Q: What does r2SCAN+rVV10 give for Cs4Zn2TeS3 (Cm)?
A: The cell volume is 678.6 Å³ and the number of formula units Z is 2.

Task: estimate the DFT-LDA result for InNiSe2 (P-6m2).
Answer: cell volume (Z = 1) 81.82 Å³

Q: What does r2SCAN meta-GGA give for Mg3ZnSeTe3 (P3m1)?
A: The cell volume is 243.8 Å³, the number of formula units Z is 1 and the volume per atom is 30.48 Å³.

Q: What does OFR2 give for TiRuCuSn (I-4m2)?
A: The cell volume is 121.2 Å³ and the number of atoms in the cell is 8.

Task: estimate the r2SCAN+rVV10 result for Cs2KIrH6 (Fm-3m).
Answer: cell volume (40 atoms) 671.0 Å³ and volume per atom 16.78 Å³

Q: What does DFT (PBEsol) give for Ti2AlCu (P4/mmm)?
A: The cell volume is 58.55 Å³ and the number of formula units Z is 1.

Q: What does r2SCAN meta-GGA give for KAlW2O8 (P-3m1)?
A: The cell volume (12 atoms) is 188.2 Å³ and the volume per atom is 15.68 Å³.

Q: What does Stillinger-Weber (force field) give for Hg3S2Te (I-4m2)?
A: The cell volume (Z = 2) is 331.9 Å³.

Task: estimate the PBEsol+U result for Hf2Ti2O (P4/mmm).
Answer: cell volume 81.15 Å³ and number of atoms in the cell 5

Task: estimate the optPBE-vdW result for Sc2Ag2AlGa (Amm2).
Answer: cell volume 227.7 Å³ and number of formula units Z 2

Q: What does r2SCAN meta-GGA give for Mn2Fe2Ge (Cmcm)?
A: The cell volume (20 atoms) is 253.0 Å³ and the volume per atom is 12.65 Å³.

Q: What does r2SCAN meta-GGA give for Cr2Ni5Ir (Pbam)?
A: The cell volume (Z = 2) is 184.2 Å³.

Task: estimate the PET-OMat-S (machine-learned potential) result for D022 VPt3.
Answer: cell volume (Z = 2) 119.5 Å³ and volume per atom 14.93 Å³

Q: What does r2SCAN+rVV10 give for AlSCl7 (Pc)?
A: The cell volume is 487.3 Å³ and the number of atoms in the cell is 18.

Task: estimate the DFT (PBEsol) result for Ti3Ir2Zn3 (P-62m).
Answer: cell volume 122.7 Å³ and number of formula units Z 1

Task: estimate the PBE0 result for pyromorphite (Pb5(PO4)3Cl).
Answer: cell volume 648.9 Å³, number of atoms in the cell 42 and volume per atom 15.45 Å³